{"formula": "Cu2ZnSiTeS3", "sg": "P1", "xc": "DD-r2SCANH with spin-orbit coupling", "calculated band gap [eV]": 2.36}
{"formula": "TmAsS", "sg": "Pnma", "xc": "DFT-r2SCAN", "density of states at the Fermi energy [per eV per atom]": 0.009}